Computed values

rhombohedral AuIn<sub>7</sub>Nb<sub>8</sub>F<sub>48</sub> (R-3) by DFT (r2SCAN) -> unit-cell volume (hexagonal axes, 192 atoms) 3592 Å³, volume per atom 18.71 Å³
orthorhombic ZrTi<sub>3</sub>N (Cmcm) by DFT (r2SCAN) -> unit cell volume 320.2 Å³, number of atoms in the cell 20
monoclinic AlGaO<sub>3</sub> (Cm) by DFT (LDA) -> cell volume V (20 atoms) 195.3 Å³, volume per atom 9.767 Å³
cubic Cu<sub>3</sub>In (Pm-3m) by hybrid DFT (HSE06) -> unit cell volume (4 atoms) 57.22 Å³, volume per atom 14.30 Å³
Ra3SiO (Pnma) by DFT (r2SCAN) -> unit cell volume 683.6 Å³, number of atoms in the cell 20
trigonal SnSi<sub>3</sub>O<sub>8</sub> (P3m1) by DFT (LDA) -> unit cell volume 230.8 Å³, number of formula units Z 1
rhombohedral Al<sub>5</sub>P<sub>3</sub>Sb<sub>2</sub> (R3m) by DFT-PBEsol -> cell volume V (hexagonal axes) 712.2 Å³, number of formula units Z 3
cubic La<sub>4</sub>PdAl<sub>12</sub> (Im-3m) by DFT (r2SCAN) -> unit cell volume (34 atoms) 713.0 Å³
cubic NiAl<sub>2</sub> (Fm-3m) by DFT (LDA) -> cell volume 173.7 Å³, number of atoms in the cell 12, volume per atom 14.47 Å³
Y5Si3 (P63/mcm) by DFT (r2SCAN) -> unit-cell volume (16 atoms) 396.2 Å³, volume per atom 24.76 Å³
monoclinic CuHg<sub>2</sub>InTe<sub>4</sub> (Cm) by DFT (LDA) -> unit cell volume 496.6 Å³, number of atoms in the cell 16
monoclinic Fe<sub>3</sub>TaSe<sub>5</sub> (Pm) by r²SCAN+rVV10 -> unit-cell volume 786.2 Å³, number of formula units Z 4
Ba3MgTe4 (Pm-3m) by DFT (r2SCAN) -> unit cell volume 325.5 Å³, number of atoms in the cell 8, volume per atom 40.69 Å³
trigonal HfV<sub>3</sub>Si<sub>2</sub>C<sub>6</sub> (P3m1) by MACE-MPA-0 (machine-learned potential) -> unit-cell volume (12 atoms) 143.1 Å³
orthorhombic RuRhAl (Cmcm) by DFT (LDA) -> conventional cell volume 161.5 Å³, number of formula units Z 4
monoclinic AuSn<sub>2</sub>Sb<sub>2</sub> (C2/c) by DFT-PBE -> volume of the conventional unit cell (20 atoms) 539.8 Å³, volume per atom 26.99 Å³
orthorhombic LiPd<sub>5</sub>Bi<sub>2</sub> (Pmma) by DFT (r2SCAN) -> volume of the conventional unit cell (16 atoms) 275.2 Å³
tetragonal ordered PbZr<sub>0.5</sub>Hf<sub>0.5</sub>O<sub>3</sub> (P4mm) by SevenNet-l3i5 (machine-learned potential) -> volume of the conventional unit cell 148.6 Å³, number of atoms in the cell 10, volume per atom 14.86 Å³
ZrTaGe2 (Immm) by DFT-PBE -> unit-cell volume 145.0 Å³, number of atoms in the cell 8, volume per atom 18.13 Å³
Nb2N3 (Pnma) by PET-OMAD-S (machine-learned potential) -> cell volume 196.3 Å³, number of atoms in the cell 20
orthorhombic ScMoGa<sub>2</sub> (Pmm2) by SCAN -> volume of the conventional unit cell (Z = 1) 67.74 Å³, volume per atom 16.93 Å³
orthorhombic TiMoCo<sub>5</sub>Pt (Pmm2) by PET-OMat-S (machine-learned potential) -> volume of the unit cell (Z = 1) 97.19 Å³
trigonal Y<sub>2</sub>Au<sub>2</sub>MgSn (P3m1) by SCAN -> cell volume (Z = 1) 138.1 Å³, volume per atom 23.01 Å³
tetragonal Tl<sub>5</sub>Sb<sub>4</sub>Bi (I-4m2) by DFT-PBE -> volume of the unit cell (Z = 2) 799.8 Å³
trigonal TlCr(SeO<sub>4</sub>)<sub>2</sub> (P-3) by DFT (r2SCAN) -> unit-cell volume 180.6 Å³, number of formula units Z 1, volume per atom 15.05 Å³
Ca2AgCd (Fm-3m) by r²SCAN+SOC -> cell volume (Z = 4) 422.3 Å³, volume per atom 26.39 Å³
orthorhombic Fe<sub>3</sub>Co<sub>4</sub>Mn<sub>5</sub> (Pmmm) by DFT-PBE (remark: doubtful) -> unit-cell volume 130.6 Å³, number of atoms in the cell 12, volume per atom 10.88 Å³
orthorhombic VAsO<sub>3</sub> (Pnma) by r²SCAN+U -> unit-cell volume 217.4 Å³, number of formula units Z 4
tetragonal Ti<sub>2</sub>MnPt<sub>2</sub>CoAl<sub>2</sub> (P-4m2) by PET-OMat-S (machine-learned potential) -> unit cell volume (Z = 1) 111.5 Å³
CoPd2IrGe8 (C2) by DFT (r2SCAN) -> unit-cell volume 389.8 Å³, number of formula units Z 2
tetragonal K<sub>2</sub>BaTa<sub>2</sub>O<sub>7</sub> (I4/mmm) by MACE-MPA-0 (machine-learned potential) -> unit cell volume 367.8 Å³, number of atoms in the cell 24
CsCl-type TmMg by DFT (r2SCAN) -> conventional cell volume (Z = 1) 52.64 Å³